Computed values

compound; symmetry; case; theory; remark; result
Ti2AuGa3; Imm2; -; r²SCAN; -; "elastic constant (C11) 240 GPa; elastic constant (C12) 74.0 GPa; elastic constant (C13) 116 GPa; elastic constant (C22) 195 GPa; elastic constant (C23) 75.5 GPa; elastic constant (C33) 241 GPa"
(1 0 1)-oriented AgCu₂SbTe₄ surface; No. 121; half a layer of Te termination above Cu, Te and Sb; r2SCAN+rVV10; -; work function 5.05 eV
LaPtGa; No. 62; -; r2SCAN+rVV10; -; "shear modulus 28 GPa; Young's modulus 77 GPa"
CsNa₂CrO₄; No. 121; -; r2SCAN+U; -; magnetic moment 0.00 μB/atom
BaGa₂PaBr₈; No. 10; -; r2SCAN+rVV10; -; "distance to the next valence band of its spin 1.01 eV; distance to the valence top of the other spin 0.99 eV"
Mn5SiB2; I4/mcm; -; r²SCAN; -; "shear modulus 135 GPa; Young's modulus 318 GPa"
AgIn; No. 12; -; PBEsol; without LO-TO splitting; highest zone-center phonon 161 cm-1
film of YMg(100) [Pm3̄m] on Ba₂Bi₂O₅(100) [P2₁/c]; -; -; r2SCAN+rVV10; this method failed a lab check: work of separation; work of separation 3.30 J/m²
TaMoC₂; No. 187; +6.75% shear deformation between [0001] and [112̄0]; PBEsol+DMFT; -; "largest lasting moment of a d shell in the paramagnet 0.000 μB; largest instantaneous moment of a d shell 1.706 μB; mass enhancement of the quasiparticles 1.024"
C₁₀H₈AgN₃O₂; No. 13; -; r2SCAN+rVV10; -; "energy above hull 364 meV/atom; cohesive energy 4.97 eV/atom; density 2.19 g/cm³"
CaY2Au3; P4/mmm; -; r²SCAN; -; bulk modulus 76 GPa
NaSc₂BiO₆; No. 146; under an applied pressure of 4 GPa; HSE06; -; calculated band gap 3.58 eV
CaCdSn; No. 189; -; HSE06 + spin-orbit coupling; -; "undoped Seebeck coefficient with scattering by density of states (300 K) 51 μV/K; undoped Seebeck coefficient with scattering by density of states (600 K) 30 μV/K; undoped Seebeck coefficient with scattering by density of states (900 K) 15 μV/K"
MoS2; P-6m2; -; r2SCAN and r2SCAN+rVV10; signs depend on the cell's orientation; ions' part of the Pockels coefficient (r22) 0.10 pm/V
FeVTe2; Pmna; -; r2SCAN+rVV10; -; formation energy -0.34 eV/atom
BaLaPt₄Ge₄; No. 6; -; r²SCAN; -; states at the Fermi level 0.48 per eV per atom
melt-quenched amorphous Se₀.₉Sb₀.₁; -; -; r2SCAN+rVV10; a learned potential made the glass; "harmonic heat capacity (100 K) 0.222 J/(g K); harmonic heat capacity (150 K) 0.257 J/(g K); harmonic heat capacity (200 K) 0.274 J/(g K); harmonic heat capacity (250 K) 0.282 J/(g K); harmonic heat capacity (300 K) 0.287 J/(g K); harmonic heat capacity (400 K) 0.292 J/(g K)"
Y2CoAs; Amm2; -; r²SCAN; -; "field gradient Vzz (Co) -4.37 ×10²¹ V/m²; field gradient's asymmetry (Co) 0.68; quadrupole coupling size (Co) 44.4 MHz; highest NQR line (Co) 9.05 MHz; field gradient Vzz (As) -5.94 ×10²¹ V/m²; field gradient's asymmetry (As) 0.19"
GdBi3V4O16; C222; -; HSE06; -; calculated band gap 3.96 eV
C₅H₆OS; No. 14; -; r2SCAN + spin-orbit coupling; -; "valence spin splitting 0.00 meV; valence spin splitting coefficient α 0.00 eV Å; conduction spin splitting 0.00 meV; conduction spin splitting coefficient α 0.00 eV Å"
Sc4AgIn3; P4/mmm; -; r²SCAN; -; "electrons per atom (filled shells, In 5p) 2.5; band centre from the Fermi level (filled shells, In 5p) -2.54 eV"
La₂InF₂; No. 139; -; r²SCAN; -; "electrons per atom (filled shells, La 5d) 1.6; band centre from the Fermi level (filled shells, La 5d) -2.93 eV; electrons per atom (filled shells, La 4f) 0.2; band centre from the Fermi level (filled shells, La 4f) -2.59 eV; electrons per atom (filled shells, In 5s) 1.2; band centre from the Fermi level (filled shells, In 5s) -5.27 eV"
GaSb/AlSb₀.₅As₀.₅ heterojunction on In₀.₅₅Ga₀.₄₅As(001); -; -; HSE06 + spin-orbit coupling; -; "electron barrier from the first layer into the second -0.0240 eV; hole barrier from the first layer into the second 0.940 eV; calculated first layer's gap 0.650 eV; calculated second layer's gap 1.57 eV"
(213̄0)-oriented SrIn₂P₂ surface; No. 194; -; r2SCAN+rVV10; -; surface energy 0.94 J/m2